Computed values

Sr3Mg4Au4 in No. 71 by DFT (r2SCAN) -> Bader partial charge averaged over Sr sites 1.35 e, Bader partial charge averaged over Mg sites 1.38 e, Bader partial charge averaged over Au sites -2.39 e
Sc3PtAl3Sn2 in No. 189 by DFT (r2SCAN) -> volume per atom 19.6 Å^3/atom
stannite-type Cu2HgSiTe4, Cu-site Au, substitution level 1/8 by hybrid DFT (HSE06) -> substitution energy E_sub 0.46 eV
Li3LaBi2 in P-3m1, holes by HSE06 + spin-orbit coupling -> peak thermoelectric power factor per relaxation time at 300 K 2.9 ×10¹⁰ W/(m K² s), peak thermoelectric power factor per relaxation time at 600 K 12 ×10¹⁰ W/(m K² s), peak thermoelectric power factor per relaxation time at 900 K 28 ×10¹⁰ W/(m K² s)